V2OF4 (C2/c); r2SCAN+U; F a-axis RMS displacement at 298 K 0.105 Å; r.m.s. amplitude of vibration of fluorine parallel to the b axis at 298 K 0.097 Å; root-mean-square displacement of fluorine along the c axis at 298 K 0.093 Å
potassium manganese zirconium sulfide K2MnZr3S8 (R3m); r2SCAN+rVV10; paramagnetic Curie temperature θp -43 K